Computed values

CsK3Au2Bi2 in Pm by PBEsol → volume of the conventional unit cell 291.3 Å³, number of formula units Z 1
Sb4O7 in P-1 by MACE-MPA-0+D3(BJ) (machine-learned potential) → volume of the conventional unit cell (Z = 2) 324.8 Å³
Co3PdGeSi3 in Pm by PBEsol → volume of the conventional unit cell (Z = 1) 99.81 Å³, volume per atom 12.48 Å³
MgY2Zn2Cd2 in P-1 by r²SCAN → volume of the conventional unit cell (7 atoms) 154.4 Å³
chalcopyrite GaAlAs2 in I-42d by GFN1-xTB (tight binding) → volume of the conventional unit cell 365.0 Å³, number of formula units Z 4
ordered Rb0.5K0.5O3 in C2/m by PBEsol → volume of the conventional unit cell (16 atoms) 270.9 Å³, volume per atom 16.93 Å³
Nb2MoPd in P4/mmm by vdW-DF3-opt1 → volume of the conventional unit cell 65.67 Å³, number of atoms in the cell 4, volume per atom 16.42 Å³
TaAg5Zn4 in P4/mmm by MACE-MPA-0 (machine-learned potential) → volume of the conventional unit cell 163.3 Å³, number of atoms in the cell 10
cubic Rb2KFeF6 by PBE → volume of the conventional unit cell (40 atoms) 738.8 Å³
ScHfB4 in Immm by HISS → volume of the conventional unit cell 117.7 Å³, number of formula units Z 2
MnMo2Cl6 in P42/mmc by r2SCAN+U → volume of the conventional unit cell (18 atoms) 451.3 Å³
PbSnTe2 in P4/mmm by PET-OMAD-S (machine-learned potential) → volume of the conventional unit cell 129.3 Å³, number of atoms in the cell 4
Ca2InAl in Fm-3m by r²SCAN → volume of the conventional unit cell 431.2 Å³, number of formula units Z 4
scheelite-type ErCrO4 by r2SCAN+U → volume of the conventional unit cell (24 atoms) 273.6 Å³
Sc3MnC3 in Cmcm by r²SCAN → volume of the conventional unit cell 369.0 Å³, number of atoms in the cell 28
NiWO4 in P2/c by PET-OMATPES (a learned potential that was trained on r2SCAN), at its own relaxed structure and not DFT's → volume of the conventional unit cell 127.4 Å³, number of atoms in the cell 12
YTa2Fe9 in R-3m by r²SCAN → volume of the conventional unit cell (hexagonal axes) 499.0 Å³, number of atoms in the cell 36
tetragonal PtO by AM05 → volume of the conventional unit cell (Z = 2) 50.85 Å³
FeB-type HfSi by rev-vdW-DF2 → volume of the conventional unit cell (8 atoms) 136.2 Å³
In2TeSe in P-6m2 by rev-vdW-DF2 → volume of the conventional unit cell (8 atoms) 264.7 Å³, volume per atom 33.09 Å³
TaNb6WC4 in P3m1 by HSE06 → volume of the conventional unit cell 164.0 Å³, number of atoms in the cell 12, volume per atom 13.67 Å³
Ni2InAuSn2 in P-4m2 by HISS → volume of the conventional unit cell 110.9 Å³, number of atoms in the cell 6
ZrCoAl3 in Pnma by r²SCAN → volume of the conventional unit cell 317.0 Å³, number of atoms in the cell 20
CsIO3 in Pmn2_1 by PBE0-1/3+SOC → volume of the conventional unit cell (Z = 2) 209.2 Å³